orthorhombic Fe5MnPd2 [Pmmm, no. 47], +1% biaxial strain in the (001) plane by SevenNet-0 (machine-learned potential) (remark: doubtful: it relaxed to a cell whose proportions differ from the given one's by over 8%) -> ΔE vs. the undeformed cell 0.935 meV atom⁻¹, direction-averaged in-plane stress σip (positive for tension) 1.191 GPa
Ag2O3 [Fdd2], +3.38% shear strain between [010] and [001] by PET-OMat-S+D3(BJ) (machine-learned potential) -> ΔE vs. the undeformed cell 2.027 meV atom⁻¹, shear stress component 1.528 GPa
monoclinic PbSe5Sn4 [C2/m, no. 12], +1.2% biaxial strain in the (001) plane by PBEsol -> ΔE vs. the undeformed cell 2.409 meV atom⁻¹, direction-averaged in-plane stress σip (positive for tension) 1.212 GPa
Gd2S3-type Y2O3 [Pnma], -3% uniaxial strain along [010], other dimensions held by PET-OMat-S (machine-learned potential) -> ΔE vs. the undeformed cell 12.52 meV atom⁻¹, σ_uniaxial (tensile > 0) -10.58 GPa
monoclinic magnesium pyrovanadate [C2/m, no. 12], -1.5% biaxial strain in the (100) plane by r²SCAN -> ΔE vs. the undeformed cell 2.897 meV atom⁻¹, direction-averaged in-plane stress σip (positive for tension) -2.561 GPa
orthorhombic AsFO [Pna2_1, no. 33], +3% uniaxial strain along [001] by r²SCAN+D3(BJ) -> ΔE vs. the undeformed cell 1.010 meV atom⁻¹, σ_uniaxial (tensile > 0) 0.640 GPa
Ba5SnS6 [C2/m], -3% biaxial strain in the (100) plane by PBEsol (remark: doubtful: two programs disagree under PBEsol) -> ΔE vs. the undeformed cell 12.54 meV atom⁻¹
cubic Ba2MgO6Se [Fm-3m, no. 225], +2.4% biaxial strain in the (001) plane, other dimensions held by LDA -> ΔE vs. the undeformed cell 12.38 meV atom⁻¹, direction-averaged in-plane stress σip (positive for tension) 6.599 GPa
cubic BaCoH6Na [F-43m, no. 216], +3.38% shear strain between [110] and [001] by PBEsol -> ΔE vs. the undeformed cell 0.582 meV atom⁻¹, shear stress component 0.465 GPa
tetragonal Na4O5U [I4/m, no. 87], +2.25% uniaxial strain along [001], other dimensions held by r²SCAN -> ΔE vs. the undeformed cell 3.477 meV atom⁻¹, σ_uniaxial (tensile > 0) 3.649 GPa
monoclinic Ag2SSe3SiZn [Cm, no. 8], -2.4% biaxial strain in the (001) plane by PBEsol -> ΔE vs. the undeformed cell 4.048 meV atom⁻¹, direction-averaged in-plane stress σip (positive for tension) -0.568 GPa
hexagonal cadmium telluride, +1.5% biaxial strain in the (11-20) plane, other dimensions held by r²SCAN -> ΔE vs. the undeformed cell 3.749 meV atom⁻¹, direction-averaged in-plane stress σip (positive for tension) 1.292 GPa